ClF₂In [P1̄, triclinic]; r2SCAN+rVV10; K0: 19 GPa
Na6CdBr6Cl2 [Fm-3m]; r2SCAN+rVV10; K0: 22 GPa
As₂Ga₃P [P3̄m1, trigonal]; GFN1-xTB (tight binding); K0: 73 GPa
B₄MoTi₃ [Amm2, orthorhombic]; r²SCAN; K0: 244 GPa
CaHfSb [P4/nmm, tetragonal]; PET-OMat-S (machine-learned potential); K0: 61 GPa
BaLaMn₂S₅ [P4/mmm, tetragonal]; r²SCAN; K0: 62 GPa
Ba₂InPd₆Zn [R3̄, rhombohedral]; r²SCAN; K0: 78 GPa
AsGa₆Sb₅ [Pmm2, orthorhombic]; r²SCAN; K0: 57 GPa